| compound | functional | remark | ideal work of separation (W<sub>sep</sub>) [J/m^2] | work of adhesion (capped at twice the metal surface energy) [J/m^2] | wetting angle [°] |
|---|---|---|---|---|---|
| interface between CuPd(110) and BeAl<sub>2</sub>O<sub>4</sub>(101) | r²SCAN+rVV10 | this method failed a lab check: a work of adhesion's change between two substrates | 1.26 | 1.26 | 111 |